DFT results

Rh₄Sc₅Si₁₀ [P4/mbm, no. 127] | GGA-PBEsol | superconducting gap: 0.91 meV | gap spread: 77 % | London penetration depth: 89 nm | coherence length: 47 nm | Sommerfeld coefficient with phonon enhancement: 33 mJ/(K² mol of formula units) | states of both spins at Fermi level: 0.41 per eV per atom
B₂LaRu₃ [P6/mmm, no. 191] | r2SCAN meta-GGA | superconducting gap: 0.53 meV | gap spread: 80 % | London penetration depth: 56 nm | coherence length: 98 nm | Sommerfeld coefficient with phonon enhancement: 15 mJ/(K² mol of formula units) | states of both spins at Fermi level: 0.61 per eV per atom
IrPdB [Fdd2] | r2SCAN meta-GGA | superconducting gap: 0.024 meV | London penetration depth: 69 nm | coherence length: 2300 nm | Sommerfeld coefficient with phonon enhancement: 4.0 mJ/(K² mol of formula units) | states of both spins at Fermi level: 0.41 per eV per atom | plasma energy: 3.4 eV
Ge₂Pt [Pnnm, no. 58] | PBEsol with spin–orbit coupling | superconducting gap: 0.023 meV | London penetration depth: 59 nm | coherence length: 3800 nm | Sommerfeld coefficient with phonon enhancement: 3.1 mJ/(K² mol of formula units) | states of both spins at Fermi level: 0.32 per eV per atom | plasma energy: 3.9 eV
Li2PtIn [F-43m] | PBEsol with spin–orbit coupling | superconducting gap: 0.021 meV | London penetration depth: 34 nm | coherence length: 6500 nm | Sommerfeld coefficient with phonon enhancement: 4.7 mJ/(K² mol of formula units) | states of both spins at Fermi level: 0.36 per eV per atom | plasma energy: 6.9 eV
CuLa [Pnma, no. 62] | r2SCAN meta-GGA | superconducting gap: 0.056 meV | London penetration depth: 97 nm | coherence length: 830 nm | Sommerfeld coefficient with phonon enhancement: 3.7 mJ/(K² mol of formula units) | states of both spins at Fermi level: 0.54 per eV per atom | plasma energy: 2.4 eV
AsPd₂ [Cmc2₁, no. 36] | r2SCAN meta-GGA | superconducting gap: 0.15 meV | gap spread: 80 % | London penetration depth: 85 nm | coherence length: 370 nm | Sommerfeld coefficient with phonon enhancement: 3.1 mJ/(K² mol of formula units) | states of both spins at Fermi level: 0.28 per eV per atom
MgZn2-type Re₂Sc | PBEsol with spin–orbit coupling | superconducting gap: 0.24 meV | gap spread: 61 % | London penetration depth: 65 nm | coherence length: 210 nm | Sommerfeld coefficient with phonon enhancement: 7.5 mJ/(K² mol of formula units) | states of both spins at Fermi level: 0.70 per eV per atom
AsHfPd [P6̄2m, no. 189] | PBEsol with spin–orbit coupling | superconducting gap: 0.23 meV | gap spread: 48 % | London penetration depth: 91 nm | coherence length: 180 nm | Sommerfeld coefficient with phonon enhancement: 5.1 mJ/(K² mol of formula units) | states of both spins at Fermi level: 0.46 per eV per atom
AuBe5-type Cu₅Zr | r2SCAN meta-GGA | superconducting gap: 0.13 meV | London penetration depth: 57 nm | coherence length: 440 nm | Sommerfeld coefficient with phonon enhancement: 12 mJ/(K² mol of formula units) | states of both spins at Fermi level: 0.60 per eV per atom | plasma energy: 4.2 eV
antiperovskite CdNNi₃ | r2SCAN meta-GGA | superconducting gap: 0.84 meV | gap spread: 120 % | London penetration depth: 74 nm | coherence length: 47 nm | Sommerfeld coefficient with phonon enhancement: 9.9 mJ/(K² mol of formula units) | states of both spins at Fermi level: 0.48 per eV per atom
Nb4InAlC2 [P-6m2] | r2SCAN meta-GGA | superconducting gap: 0.082 meV | London penetration depth: 54 nm | coherence length: 890 nm | Sommerfeld coefficient with phonon enhancement: 12 mJ/(K² mol of formula units) | states of both spins at Fermi level: 0.45 per eV per atom | plasma energy: 4.3 eV